Simulation summary

1. AlSbF6 [C2/m]: SevenNet-0 (machine-learned potential) cell volume V (Z = 2) 250.2 Å³
2. Sc2NiS [Cmcm]: r²SCAN cell volume V (Z = 4) 274.9 Å³, volume per atom 17.18 Å³
3. Ta2VN3 [P-62c]: r2SCAN+SOC cell volume V 128.1 Å³, number of atoms in the cell 12
4. MnFe6Ga3 [P2_1/m]: r²SCAN cell volume V 253.8 Å³, number of formula units Z 2, volume per atom 12.69 Å³